According to r²SCAN+rVV10, Na3Bi2USe6 (No. 12) has a Bi-site V_zz of -7.65 ×10²¹ V/m², an asymmetry parameter of the electric field gradient at Bi of 0.03, a size of the Bi NMR quadrupolar coupling C_Q of 78.1 MHz and a highest NQR transition frequency for Bi of 13.0 MHz.
At the HSE06 + SOC level, FeSi-type RuGe shows a Seebeck coefficient at zero doping and T = 300 K of 109 μV/K, a Seebeck coefficient at zero doping and T = 600 K of 52 μV/K and a Seebeck coefficient at zero doping and T = 900 K of 44 μV/K.
According to DFT (r2SCAN), Bi6ZrO8(PO4)2 (No. 5) has a bulk modulus of 62 GPa.
According to DFT (r2SCAN), CsPuO2(CO3) (P63/mmc) has a separation of the two highest valence bands in the VBM spin channel of 0.00 eV.
According to r²SCAN+rVV10 with HSE06 band edges, NbAs2(10-1) (C2/m) on Ca3VN3(010) (Cmcm) (remark: this method failed a lab check: a barrier's change between two metals on one substrate) has a Φ_Bn of 1.41 eV and a Φ_Bp of 0.500 eV.
At the DFT (r2SCAN) level, Y3Bi5O12 (No. 217) shows a longitudinal piezoelectric e constant maximised over direction of 0.27 C m⁻², a piezoelectric coefficient d_33 maximized over crystal orientation of 3.7 pC/N, a largest shear piezoelectric strain coefficient of 6.3 pC/N, an absolute value of the hydrostatic piezoelectric modulus d_h of 0.0 pC/N, a max. longitudinal piezo voltage constant g of 22.5 mV m/N and a square of the maximum thickness-mode electromechanical coupling factor of 0.4 %.
At the r²SCAN+U level, Ni2Mn3O8 (No. 12) (calculated at 300 K) shows a cubic anharmonic force as a percentage of the harmonic force at classical thermal displacements of 14, a four-phonon scattering as a percentage of all scattering of heat-carrying phonons of 3 and a percent of lattice heat conduction due to interband phonon tunneling of 1.
According to DD-PBE0, HgGa4P4S (No. 160) has a calculated minimum vertical band gap of 1.851 eV.
At the r²SCAN+rVV10 with HSE06 band edges level, interstitial Rb in RbKS (Pnma) shows a charge-state transition level (+1/0) referenced to the VBM of 3.33 eV and a charge-state transition level (+1/0) under the CBM of 0.08 eV.
At the DFT-PBEsol level, MgCd4O5 (No. 87) (under biaxial strain of -1% in the (100) plane) shows a mean atomic volume of 12.2 Å³/atom.
At the DFT (r2SCAN) level, CaSi7As2 (No. 38) shows a total magnetic moment per atom of 0.00 μB/atom.
According to DFT (r2SCAN), HfZrAsP (No. 187) has a formation enthalpy of -1.43 eV/atom.